compound, space group, method, remark, net moment per formula unit [μB]
trigonal HgO, #151, r2SCAN+rVV10, -, 0.00
FeMoCl6, Cc, r2SCAN+U+rVV10, the magnetic order is undecided, 2.0
monoclinic ZrTiS₄, #10, HSE06+D3, -, 0.00
NbTi2, Fd-3m, r2SCAN+rVV10, another spin order may be lower, 2.14
tetragonal NaSbV₂O₆, #99, PBE+U, -, 0.00
orthorhombic Fe₂Ga₂Te₅, #63, r2SCAN+rVV10, -, 0.00
Zr4WCr, P4/mmm, HSE06, another spin order may be lower, 2.08
rhombohedral NaTl(BH₄)₂, #166, r2SCAN, -, 0.00
LaFe4Sb12, Im-3, revTPSS, -, 0.95
rhombohedral Na₃MnH₆, #148, HSE06, another spin order may be lower, 2.0
LiIr2Sn, Fm-3m, PBEsol, -, 0.00
La2Co, P-1, r2SCAN, -, 0.54
tetragonal La₈Fe₄Ti₄P₃N₁₂S, #99, r2SCAN, -, 0.00
V2Mn3Ga, Cmmm, r2SCAN, -, 4.18
tetragonal Eu₄As₂O, #139, r2SCAN, -, 28.00
orthorhombic Y₂Mn₂AlSb, #38, PBE, another spin order may be lower, 5.35
Co4AgNi, P-6m2, r2SCAN+SOC, another spin order may be lower, 7.83
hexagonal MnS₂, #186, HSE06, other calculations of this phase find no net moment, 3.0
LiMnNbO4, P4322, HSE03, not the ground state, 5.00
tetragonal TiNi₁₂Al₃, #123, r2SCAN, -, 2.50
hexagonal LiYSi, #194, r2SCAN, -, 0.00
CuMg8Ni15O24, Cmm2, r2SCAN+U, the magnetic order is undecided, 1.00
ZrAs, Fm-3m, r2SCAN, -, 0.00
rhombohedral MgSi(BO₃)₂, #148, HSE06+D3, -, 0.00
Heusler FeCo₂Ga, -, PBEsol, -, 4.99
Ni2Cl5F3, Cm, PBEsol, not the ground state, 2.00
CoNiCu3, Cm, LDA, another spin order may be lower, 1.49
MgTe, F-43m, r2SCAN, -, 0.00
hexagonal GdPt₂In, #194, HSE06, -, 7.30
tetragonal Ac₂C₂N, #141, r2SCAN+rVV10, -, 0.00
cubic Rb₂LiLuCl₆, #225, r2SCANh, -, 0.00
monoclinic HfB₄O₈, #15, HSE06, -, 0.00